Computed values

formula, symmetry, system, method, remark, result, measured
alpha-cristobalite GeO2, -, -2.4% uniaxial strain along [110], HSE06 hybrid DFT, -, calculated band gap 5.3 eV, unstrained GeO2 (amorphous): optical gap = 5.63 eV
La2Co, Pnma, -, r2SCAN meta-GGA, -, states at the Fermi level 0.84 per eV per atom, -
SeO3, "Cmcm, no. 63", -, HSE06+BSE, -, binding energy of the lowest direct exciton 3.485 eV, -
Y3IrIn, "Fmmm, no. 69", -, r2SCAN meta-GGA, -, net moment 0.0 μB/atom, -
OsCl2F2, Cmmm, -, r2SCAN+rVV10, -, bulk modulus 28 GPa, -
Rb2TiTeO6, "R3, no. 146", at 600 K, r2SCAN meta-GGA, -, cubic forces at classical thermal displacements percent of harmonic 20; four phonon percent of heat carrying phonons scattering 14; tunnelling percent of conductivity 22, -
ZnInGaTe2S2, "P1, no. 1", -, r2SCAN+rVV10, -, hole mass (at 16° from [01−1]) 0.33 m_e; hole mass (at 9° from a) 2.1 m_e; hole mass (at 18° from the normal to the ac plane) 4.1 m_e, -
RhIr3Ga4, "P4/mmm, no. 123", -, r2SCAN meta-GGA, -, volume 14 Å³/atom, -
rhombohedral BaBiO3, R-3, -, r2SCAN meta-GGA, -, quadrupole coupling size (O) 6.67 MHz; highest NQR line (O) 2.00 MHz, -
Rh3Ir, "P4/mmm, no. 123", -, r2SCAN meta-GGA, -, calculated band gap 0.0 eV, -
Ba6Rh2As, "C2/m, no. 12", -, r2SCAN+rVV10, -, states at the Fermi level per eV per atom of its element (Ba 5d) 0.46; states at the Fermi level per eV per atom of its element (Rh 4d) 0.19; states at the Fermi level per eV per atom of its element (As 4s) 0.005; states at the Fermi level per eV per atom of its element (As 4p) 0.18, -
ZnIn2Ga, "P4/mmm, no. 123", -, r2SCAN meta-GGA, -, unscreened plasma energy of free electrons 10.12 eV; least unscreened plasma energy over polarisations 9.71 eV; lowest plasmon 11.73 eV; plasmonic quality −ε1/ε2 at 633 nm 3.2; sunlight absorbed by an opaque piece 8 %; daylight through a 10 nm film 12 %, -
YFe4Ge2, P42/mnm, -, r2SCAN meta-GGA, -, highest phonon frequency 303 cm-1; mean phonon frequency 179 cm-1; Debye temperature of the mean phonon frequency 343 K; widest phonon gap 0 cm-1; zero point energy 33.2 meV/atom; isochoric specific heat at 298 K 0.356 J/(g K), -
HfRhIrIn, "I-4m2, no. 119", -, r2SCAN meta-GGA, -, field gradient Vzz (In) 0.61 ×10²¹ V/m²; field gradient's asymmetry (In) 0.00; quadrupole coupling size (In) 11.4 MHz; highest NQR line (In) 1.90 MHz, -
VS2, "P1, no. 1", -, r2SCAN+U+rVV10, -, volume 19 Å³/atom, -
Ti2Ta2Zn, Fmmm, -, r2SCAN meta-GGA, -, energy of formation 0.0 eV/atom, -
K5Te3, "I4/m, no. 87", positive charge carriers (holes), r2SCAN+SOC, "The undoped crystal's own electrons and holes change the coefficient by 10 μV/K or more up to 10¹⁹ per cm³ at 300 K, up to 10²¹ at 600 K and up to 10²¹ at 900 K, and the second set's often at heavier doping and lower temperature too. Those values, of which some even have their sign reversed, hang on the gap, and on giving electrons and holes the same relaxation time. r2SCAN usually makes a gap too narrow. HSE06 gives these bands a gap of 0.75 eV; The holes are so heavy that they may hop rather than move in bands, which the calculation assumes", Seebeck coefficient at 900 K (doping 1e+18 per cm³) -211 μV/K; Seebeck coefficient at 900 K (doping 1e+19 per cm³) -215 μV/K; Seebeck coefficient at 900 K (doping 1e+20 per cm³) -238 μV/K; Seebeck coefficient at 900 K (doping 1e+21 per cm³) 5 μV/K, -
Pd8Ag2Bi, "C2/m, no. 12", -, r2SCAN meta-GGA, -, absorption of a small sphere in water (400 to 700 nm) 18 μm²/μm³; absorption of a small sphere in water (700 to 1350 nm) 4.3 μm²/μm³, -
AuAgIn3Sn, "Pmm2, no. 25", at 4.5 GPa, r2SCAN meta-GGA, -, lowest optical phonon at the zone centre (negative if imaginary) 49.99 cm⁻¹, -
NiIrGe2, "P2_1/c, no. 14", -, r2SCAN+rVV10, -, net moment 0.0 μB/atom, -
Ba3Sc4O9 (0001) surface, "R-3, no. 148", "terminated by Sc over 3 O, from the bulk band edges", HSE06 hybrid DFT, -, surface electron affinity -2.2 eV, -
HfTi2PdNi3P4, "Pm, no. 6", -2% biaxial strain in the (001) plane, r2SCAN meta-GGA, -, volume 14 Å³/atom, -
BaOsFeO6, "P312, no. 149", "neutral F interstitial (F_i), 27-atom cell, from the pure elements", r2SCAN meta-GGA, "doubtful: the cells may be in different spin or electronic states, so their differences needn't come from the stated change", defect formation energy -2.4 eV, -
Sb(CH3)(N3)2, "P-1, no. 2", -, r2SCAN+rVV10, -, mean electron mass 3.00 m_e, -
BaBi2O, P-3m1, -, r2SCAN meta-GGA, -, bulk modulus 24 GPa, -
amorphous GeSbTeSe (atomic ratio Ge:Sb:Te:Se = 20:11:35.9:33.1), -, -, a learned potential, -, density 4.956 g/cm³; number density 29.887 atoms/nm³; mean coordination 2.613, -
HfZrRuZn, "I4/mmm, no. 139", on the lattice of HfNbRuZn, r2SCAN meta-GGA, -, lowest optical phonon at the zone centre (negative if imaginary) 102.0 cm⁻¹, -
zinc blende MgSe, "F-43m, no. 216", electron carriers, PBEsol on HSE06 bands, -, drift mobility at 300 K 330 cm²/(V s); weighted mobility at 300 K 31 cm²/(V s); diffusion coefficient at 300 K 8.5 cm²/s; momentum relaxation time at 300 K 40 fs; acoustic branches share of resistance to nearest 5 percent 10; conductivity mass at 300 K 0.22 m_e, -
YScMgRu, "P4mm, no. 99", -, r2SCAN meta-GGA, -, field gradient Vzz (Mg) -0.29 ×10²¹ V/m²; field gradient's asymmetry (Mg) 0.00; quadrupole coupling size (Mg) 1.38 MHz; highest NQR line (Mg) 0.413 MHz; field gradient Vzz (Ru) 4.07 ×10²¹ V/m²; field gradient's asymmetry (Ru) 0.00, -
CaGeWO6, "P-31c, no. 163", -, r2SCAN meta-GGA, -, electron mass (in the ab plane) 0.67 m_e, -
Ru5Al2, "R-3m, no. 166", -, GGA-PBEsol, -, lowest optical phonon at the zone centre (negative if imaginary) 107.3 cm⁻¹, -
anti-K2NiF4-type K4OBr2, -, -, DFT-LDA, -, energy of formation -1.7 eV/atom, -